Calculated properties

Calculations on monoclinic SiO$_{2}$ (silicon dioxide) (C2/c, #15) with rigid-ion Morse (force field) (remark: doubtful: it relaxed to a cell whose proportions differ from the given one's by over 8%) yield a unit cell volume (24 atoms) of 318.5 Å³ and a volume per atom of 13.27 Å³. Calculations on tetragonal GeSb$_{2}$S$_{4}$ (I$\bar{4}$m2, #119) with r²SCAN yield a unit-cell volume (14 atoms) of 322.8 Å³. With r²SCAN, we obtain for tetragonal Cs$_{2}$MnF$_{2}$Br$_{4}$ (I4/mmm, #139) a unit cell volume (18 atoms) of 575.8 Å³ and a volume per atom of 31.99 Å³. With r2SCAN+rVV10, we obtain for orthorhombic Ba$_{5}$P$_{4}$ (Pnma, #62) a conventional cell volume (Z = 4) of 1161 Å³ and a volume per atom of 32.25 Å³. With r2SCAN+rVV10, we obtain for hexagonal La$_{3}$NbSb$_{5}$ (P6$_{3}$/mcm, #193) a unit cell volume (18 atoms) of 497.5 Å³ and a volume per atom of 27.64 Å³. With GGA-PBEsol, we obtain for monoclinic HfMn$_{3}$Fe$_{3}$Si$_{6}$ (P2, #3) (remark: not the ground state) a volume of the unit cell of 157.9 Å³ and a number of atoms in the cell of 13. With r2SCAN+rVV10, we obtain for monoclinic KTlOsCl$_{6}$ (C2, #5) a volume of the unit cell of 1034 Å³, a number of formula units Z of 4 and a volume per atom of 28.73 Å³. With LDA, we obtain for cubic Cu$_{2}$Se (cuprous selenide) (Pn$\bar{3}$m, #224) a cell volume V (Z = 2) of 134.2 Å³. With PBE+D3(BJ), we obtain for cubic Al$_{2}$CO (aluminum monoxycarbide) (F$\bar{4}$3m, #216) a cell volume V of 735.8 Å³ and a number of atoms in the cell of 64. With r²SCAN, we obtain for hexagonal KGeSb (P6$_{3}$mc, #186) a conventional cell volume of 192.7 Å³ and a number of atoms in the cell of 6. With r2SCAN+D4, we obtain for monoclinic TiNbTe$_{3}$ (Cm, #8) a unit cell volume (Z = 4) of 515.6 Å³ and a volume per atom of 25.78 Å³. With MS0, we obtain for tetragonal SrHF (strontium hydride fluoride) (P4/nmm, #129) a cell volume of 99.77 Å³, a number of formula units Z of 2 and a volume per atom of 16.63 Å³.